Simulation summary

[r2SCAN+rVV10] BaF2(110) on an Ag3AsS3(11-20) substrate: interfacial work of separation = 0.39 J/m², shortest distance across the interface = 2.33 Å, potential step due to the interface dipole = -1.36 eV
[optB88-vdW] perovskite KCoF3 (Pm-3m): lattice parameter a = 4.071 Å; vs expt.: a = 4.08 Å (perovskite, cubic or pseudocubic cell)